DFT results

a-Nb$_{2}$O$_{5}$, S at the O position, mean over sites by HSE (remark: this method failed its lab check; a learned potential made the glass) -> Hubbard correlation energy U_eff of the center with charge +1 -1.38 eV, Hubbard correlation energy U_eff of the center with charge 0 2.08 eV
a-SiN$_{1.333}$, Pt at the Si position, mean over sites by HSE (remark: this method failed its lab check in oxides; a learned potential made the glass) -> Hubbard correlation energy U_eff of the center with charge -1 0.47 eV, Hubbard correlation energy U_eff of the center with charge -2 1.47 eV